First-principles data

- PbHgS2 (P-4m2), at 1 GPa: PBEsol (remark: without LO-TO splitting) top zone-centre optical mode 259 cm-1